First-principles data

Sr2CoReO6 (P21/c) / r²SCAN+U / magnitude of e²qQ/h at the Co site 98.8 MHz / highest Co NQR frequency 20.5 MHz / principal EFG component Vzz at the Re site 17.4 ×10²¹ V/m² / ηQ(Re) 0.75 / magnitude of e²qQ/h at the Re site 815 MHz / highest Re NQR frequency 225 MHz
Hf4ZnGa10Al (P4mm) / DFT-r2SCAN / imaginary part of the interband dielectric function at 3 eV 25 / imaginary part of the interband dielectric function at 5 eV 12
hexagonal Ti4AlC2P (P-6m2, hexagonal) / DFT-r2SCAN / intraband plasma frequency 3.92 eV / root mean square (RMS) electron velocity on the Fermi surface 3.87 ×10⁵ m/s / interconnect figure of merit ρλ 13.0 ×10⁻¹⁶ Ω m² / lowest free-carrier plasma energy 2.62 eV / maximum plasma frequency 4.43 eV / product of bulk resistivity and mean free path (ρ0λ) along the optimal axis 10.5 ×10⁻¹⁶ Ω m²
cubic MnPtPdCu (F-43m, cubic) / TASK (remark: not the ground state) / electronic density of states near the Fermi level (within about 0.2 eV) 0.199 states/eV per atom / Fermi velocity averaged over the Fermi surface 9.320 10⁵ m/s / spin polarisation of the electronic states near the Fermi level -7.05 % / max. atomic spin moment ms 4.218 μB